DFT results

With r2SCAN+rVV10, we obtain for trigonal TiTe2(0001) grown on cubic LiI(111) (remark: this method failed a lab check: work of separation) a separation work of 0.276 J/m².

With r2SCAN+rVV10, we obtain for Pm-3n Nb3Sn(100) on Fd-3m Y2Ti2O7(100) (remark: this method failed a lab check: work of separation) a separation work of 2.50 J/m².

With r2SCAN+rVV10, we obtain for cubic NiAl(111) grown on orthorhombic AgCuS(100) (remark: this method failed a lab check: work of separation) a separation work of 2.09 J/m².

With r2SCAN+rVV10, we obtain for Im-3m Ta(110) on F-43m BAs(110) (remark: this method failed a lab check: work of separation) a separation work of 4.09 J/m².

With r2SCAN+rVV10, we obtain for body-centered cubic Na(110) grown on tetragonal MoSi2(001) a separation work of 1.48 J/m², a smallest cross-interface atomic separation of 2.92 Å and a contact potential difference of -1.67 eV.

Calculations on orthorhombic Zr3AlN(001) grown on hexagonal MoC(11-20) with r2SCAN+rVV10 yield a separation work of 3.79 J/m², a smallest cross-interface atomic separation of 1.99 Å and a contact potential difference of -0.267 eV.

Calculations on trigonal Ge2As2Te5(0001) grown on polar orthorhombic ZrO2(100) with r2SCAN+rVV10 yield a separation work of 0.37 J/m², a smallest cross-interface atomic separation of 3.08 Å and an interface dipole (ID) of -0.42 eV.

With r2SCAN+rVV10, we obtain for orthorhombic PtGe2(101) grown on chalcopyrite-type ZnSnSb2(100) (remark: this method failed a lab check: work of separation) a separation work of 1.02 J/m².

With r2SCAN+rVV10, we obtain for orthorhombic YCrO3(100) grown on tetragonal CuAlS2(110) a separation work of 1.57 J/m², a smallest cross-interface atomic separation of 1.78 Å and an interface dipole (ID) of -1.21 eV.

With r2SCAN+rVV10, we obtain for Fm-3m LaSe(100) on Immm Nb3B4(001) a separation work of 1.93 J/m², a smallest cross-interface atomic separation of 2.58 Å and a contact potential difference of -1.79 eV.

With r2SCAN+rVV10, we obtain for α-Ta(110) grown on orthorhombic PdGe(111) a separation work of 4.04 J/m², a smallest cross-interface atomic separation of 2.62 Å and a contact potential difference of 0.202 eV.

With r2SCAN+rVV10, we obtain for orthorhombic RbO(001) grown on orthorhombic SrZnO2(001) a separation work of 0.39 J/m², a smallest cross-interface atomic separation of 2.83 Å and an interface dipole (ID) of -1.72 eV.

Calculations on R-3m Al4C3(0001) on R-3 La4Ti3O12(0001) with r2SCAN+rVV10 yield a separation work of 1.30 J/m², a smallest cross-interface atomic separation of 2.07 Å and an interface dipole (ID) of 1.43 eV.

Calculations on the Cu3Au(111)/Nb2O5(100) (B-type pentoxide type) interface with r2SCAN+rVV10 (remark: this method failed a lab check: a work of adhesion's change between two substrates) yield an ideal work of separation (W_sep) of 0.700 J/m², a work of adhesion W_ad (at most 2γ_metal) of 0.698 J/m² and a wetting angle θ of 125 degrees.

Calculations on Pmn21 AgCu2PS4(010) on C2/c Nb2O5(001) with r2SCAN+rVV10 yield a separation work of 0.50 J/m², a smallest cross-interface atomic separation of 1.99 Å and an interface dipole (ID) of -0.32 eV.

Calculations on body-centered cubic Li(100) grown on orthorhombic TiSi(210) with r2SCAN+rVV10 yield a separation work of 1.52 J/m², a smallest cross-interface atomic separation of 2.48 Å and a contact potential difference of -1.44 eV.